Simulation summary

ZnCdVN3 [Cm]; SevenNet-0+D3(BJ) (machine-learned potential); unit cell volume (48 atoms): 611.5 Å³; volume per atom: 12.74 Å³
Y2O2Te [I4/mmm]; r2SCAN+rVV10; unit cell volume (10 atoms): 190.1 Å³
Mo3Au [Fm-3m]; DFT-LDA; unit cell volume (16 atoms): 248.4 Å³
Cs4MnZr2Cl12 [P3m1]; r2SCAN+rVV10; unit cell volume (Z = 1): 556.9 Å³; volume per atom: 29.31 Å³
VSTe [I2_12_12_1]; SCAN+rVV10; unit cell volume (Z = 4): 328.7 Å³; volume per atom: 27.39 Å³
CsH4F5 [Fdd2]; r²SCAN; unit cell volume (80 atoms): 1150 Å³
tetragonal bismuth(III) oxyiodide; GGA-PBEsol; unit cell volume: 147.2 Å³; number of formula units Z: 2
rhombohedral cesium tribromogermanate; optB88-vdW; unit cell volume (hexagonal axes): 526.6 Å³; number of formula units Z: 3; volume per atom: 35.11 Å³
Hf3MoSe6 [R-3]; SevenNet-l3i5 (machine-learned potential); unit cell volume (hexagonal axes): 664.9 Å³; number of formula units Z: 3
Y2SbO2 [I4/mmm]; r²SCAN; unit cell volume (10 atoms): 196.2 Å³
SrGa2H2 [P-3m1]; r²SCAN; unit cell volume: 78.45 Å³; number of formula units Z: 1
CuSc3Zr4N8 [R-3m]; r²SCAN; unit cell volume (hexagonal axes, 48 atoms): 561.6 Å³